{"formula": "monoclinic In3AlAs4", "sg": "Pm", "xc": "PBE", "unit cell volume [Å³]": 223.9, "number of atoms in the cell": 8, "volume per atom [Å³]": 27.99}